Calculated properties

CdH2 in Pbcn was studied in r²SCAN, where its electron effective mass equals 0.27 mₑ.
La$_{3}$TiO$_{6}$ in P$\bar{1}$ was studied in r2SCAN+U, where its site magnetic moment (max.) equals 0.67 μB, its magnetization equals 0.00 T and its lowest energy among non-FM spin configurations, referenced to FM equals -4 meV per magnetic atom.
V5WMn4 in P4/mmm was studied in r²SCAN, where its electric field gradient (EFG) V$_{zz}$ at tungsten nuclei equals 17.0 ×10²¹ V/m² and its EFG asymmetry (W) equals 0.00.
FrBrCl2 in R-3m was studied in r2SCAN+rVV10, where its hole effective mass in the ab plane equals 3.8 mₑ and its c-axis hole effective mass equals 1.7 mₑ.
LaMoO$_{4}$ in C2/c was studied in r2SCAN+U, where its E$_{f}$ equals -2.87 eV atom⁻¹.
Within r²SCAN, InSn$_{2}$S$_{4}$ in Cmmm is found to have a real permittivity ε′ at 633 nm of 10 and an ε$_{2}$ at 633 nm of 7.6.
K$_{4}$Np$_{3}$ZrS$_{8}$ in R$\bar{3}$m was studied in r2SCAN+rVV10, where its computed band gap in the presence of spin-orbit coupling equals 0.00 eV.
Within DD-r2SCANH, copper on the nickel site (CuNi) (next to 4 C) in CsNiC$_{2}$N$_{2}$Cl in I4/mmm (substitution level 1/4) is found to have a largest atomic spin magnetic moment of 1.745 μB.
SrFe$_{2}$O(BO$_{3}$)$_{2}$ in R32 was studied in r2SCAN+U shifted to the HSE06 gap, where its ordinary index n$_{o}$ at 589 nm (E ⊥ c) equals 1.68 and its c-axis refractive index at 589 nm equals 1.77.
Within r2SCAN+rVV10 with HSE06 band edges, cubic aluminum phosphide (110)/zinc-blende aluminum antimonide (110) is found to have a valence-band edge of AlP above that of AlSb of -1.14 eV and a conduction-band edge of AlP above that of AlSb of -0.42 eV.
Within vdW-DF2, scheelite-type barium tungsten oxide in I4$_{1}$/a is found to have an elastic stiffness coefficient c$_{33}$ of 82.8 GPa, an elastic stiffness coefficient c$_{44}$ of 27.8 GPa and an elastic stiffness coefficient c$_{66}$ of 33.8 GPa.
Within r2SCAN+rVV10, amorphous Se$_{0.57}$S$_{0.3}$Ge$_{0.13}$ (remark: a learned potential made the glass) is found to have a mass density of 3.58 g/cc.
Within r2SCAN with spin–orbit coupling, PdCrF6 in R-3 is found to have a Pd orbital magnetic moment (spin quantization axis along [−0.32 1 −0.09]) of 0.064 μB, a Cr orbital magnetic moment (spin quantization axis along [−0.32 1 −0.09]) of -0.022 μB, a Pd orbital magnetic moment (spin quantization axis along [0.93 1 0.57]) of 0.071 μB and a Cr orbital magnetic moment (spin quantization axis along [0.93 1 0.57]) of -0.018 μB.
Within HSE06 with r2SCAN's spin-orbit shift, InSe on GaS is found to have a computed band gap E$_{g}$ of GaS of 3.30 eV and a computed band gap E$_{g}$ of InSe of 2.39 eV.
Within r²SCAN, HfZrS in P3m1 is found to have a volume-normalized absorption cross section of a small nanosphere in water (400–700 nm) of 14 μm²/μm³ and a volume-normalized absorption cross section of a small nanosphere in water (700–1350 nm) of 5.2 μm²/μm³.
Within r2SCAN+rVV10, Y$_{6}$SiP$_{2}$Te$_{3}$ in C2/m is found to have a minimum Y–P interatomic distance of 2.80 Å, a minimum Y–Si interatomic distance of 2.83 Å and a minimum Y–Te interatomic distance of 3.11 Å.
Within r²SCAN, Li2B2S5 in Cmcm (at 300 K) is found to have a 100 × F$_{cubic}$/F$_{harmonic}$ at classical thermal displacements of 17 and a percentage contribution of four-phonon processes to the scattering of heat-carrying phonons of 13.
Within HSE, Sc$_{2}$S in P6$_{3}$mc is found to have a computed E$_{g}$ of 0.00 eV.
Zr$_{8}$Fe$_{2}$Pd in C2/m was studied in r²SCAN, where its incompressibility equals 104 GPa.
LaPt$_{4}$Zn in P$\bar{6}$m2 was studied in r²SCAN, where its N(E$_{F}$) including spin-orbit coupling equals 0.66 per eV per atom and its cohesion energy calculated with SO coupling equals 5.16 eV atom⁻¹.
LiGdPt$_{4}$ in F$\bar{4}$3m was studied in r²SCAN, where its reflectance at 450 nm equals 53 %, its reflectance at 550 nm equals 66 %, its reflectance at 633 nm equals 63 % and its reflectance at 650 nm equals 63 %.
Ba3InBi in C2/m was studied in r2SCAN+rVV10, where its ρλ product along the least favorable axis equals 47.9 ×10⁻¹⁶ Ω m².
Within r2SCAN+D3(BJ), PICl$_{6}$ in P$\bar{4}$2$_{1}$m is found to have a computed E$_{g}$ of 2.52 eV.
Within HSE06 with spin–orbit coupling, a CdS$_{1-x}$Te$_{x}$ (x = 0.6875)/Zn$_{x}$Mg$_{1-x}$Te (x = 0.1875) heterostructure, (001) orientation, at the in-plane lattice constant of Zn$_{0.1875}$Mg$_{0.8125}$Te is found to have a conduction-band edge of Zn$_{0.1875}$Mg$_{0.8125}$Te above that of CdS$_{0.3125}$Te$_{0.6875}$ of 1.247 eV, a valence-band edge of CdS$_{0.3125}$Te$_{0.6875}$ above that of Zn$_{0.1875}$Mg$_{0.8125}$Te of 0.374 eV, a computed band gap E$_{g}$ of CdS$_{0.3125}$Te$_{0.6875}$ of 1.123 eV and a computed band gap E$_{g}$ of Zn$_{0.1875}$Mg$_{0.8125}$Te of 2.744 eV.
LaPaN$_{2}$Te in I4mm was studied in HSE, where its computed E$_{g}$ equals 2.04 eV.
Rh$_{2}$PtTi$_{4}$ in R$\bar{3}$m was studied in HSE, where its computed E$_{g}$ equals 0.00 eV.
Within PET-OMat-S (machine-learned potential), Mn$_{4}$Co$_{2}$SnSi in P$\bar{4}$m2 is found to have an average volume per atom of 12.3 A^3/atom.
Within r²SCAN, Y$_{3}$Mg$_{3}$PdSi$_{2}$ in P$\bar{6}$2m is found to have an incompressibility of 77 GPa.
Hg$_{2}$Zn$_{6}$S$_{6}$TeSe in Pm was studied in Stillinger-Weber (force field), where its polycrystalline shear wave velocity equals 2.216 km/s and its elastic Debye temperature θ$_{D}$ equals 263.6 K.
amorphous Zn48Ge30Ga12W10 oxide was studied in r2SCAN+rVV10 (remark: a learned potential made the glass), where its mass density equals 5.27 g/cc.
ordered PtSe$_{1.5}$Te$_{0.5}$ in P3m1 (under uniaxial strain of +2% in the [1$\bar{1}$00] direction, other dimensions fixed) was studied in r2SCAN+D3(BJ), where its lowest q = 0 optical phonon frequency ν$_{opt}$ (minus sign if imaginary) equals 30.24 1/cm.
InAl$_{3}$SbAs$_{3}$ in P3m1 was studied in TASK, where its computed E$_{g}$ equals 1.63 eV.